Simulation summary

According to r²SCAN, a 2D slab of FeNiSe₄ (iron nickel selenide) [No. 12] (2 layers) has a D(E) averaged from about 0.2 eV below to about 0.2 eV above E_F of 0.453 states/eV per atom, a spin polarisation in the vicinity of the Fermi level of -53.58 % and a largest atomic spin magnetic moment of 1.975 μ_B. According to PBEsol+SOC, the (100) surface plane of PuPd₂Si₂ (plutonium palladium silicide) [No. 139] (4.0 Å film) (remark: not the ground state) has a D(E) averaged from about 0.2 eV below to about 0.2 eV above E_F of 1.653 states/eV per atom, a largest atomic spin magnetic moment of 4.827 μ_B and a largest orbital moment magnitude on any atom of 2.760 μ_B. At the LDA level, Hf₅ZrGa₂O₂ (hafnium zirconium gallium oxide) [No. 38] shows a D(E) averaged from about 0.2 eV below to about 0.2 eV above E_F of 0.531 states/eV per atom. At the vdW-DF3-opt1 level, MgLaZnIn₂ intermetallic [No. 107] shows a D(E) averaged from about 0.2 eV below to about 0.2 eV above E_F of 0.303 states/eV per atom. According to HSE12s+SOC, La₂Ru₂SnSi (lanthanum ruthenium tin silicide) [No. 99] has a D(E) averaged from about 0.2 eV below to about 0.2 eV above E_F of 0.729 states/eV per atom. At the MS0 level, the (112̄0) surface plane of Ba₂Pt₂Al intermetallic [No. 166] (8.7 Å film) shows a D(E) averaged from about 0.2 eV below to about 0.2 eV above E_F of 0.718 states/eV per atom. According to r²SCAN, the (11-20) surface of Ti2Mo3 [R-3m] (8.8 Å film) has a D(E) averaged from about 0.2 eV below to about 0.2 eV above E_F of 0.918 states/eV per atom. According to r²SCAN, the ordered MnAs₀.₅Sb₀.₅ (112̄0) surface [No. 187] (5.6 Å film) has a D(E) averaged from about 0.2 eV below to about 0.2 eV above E_F of 0.471 states/eV per atom, a spin polarisation in the vicinity of the Fermi level of 6.05 % and a largest atomic spin magnetic moment of 4.075 μ_B. At the HSE06+D3(BJ) level, nickel diselenide [No. 186] shows a D(E) averaged from about 0.2 eV below to about 0.2 eV above E_F of 0.310 states/eV per atom, a G_H of 29.00 GPa, a Hill Young's modulus E_H of 76.81 GPa, a C11 of 173.3 GPa, a C12 of 76.20 GPa and a C13 of 37.64 GPa. At the HLE17 level, TiWPtAl₃ intermetallic [No. 38] (-3% uniaxial strain along [010], other dimensions held) shows a D(E) averaged from about 0.2 eV below to about 0.2 eV above E_F of 0.357 states/eV per atom. According to r²SCAN+SOC, TiPt₈ intermetallic [No. 139] has a D(E) averaged from about 0.2 eV below to about 0.2 eV above E_F of 0.894 states/eV per atom. At the LDA (VWN) level, RuIr7 [Fm-3m] shows a D(E) averaged from about 0.2 eV below to about 0.2 eV above E_F of 0.869 states/eV per atom.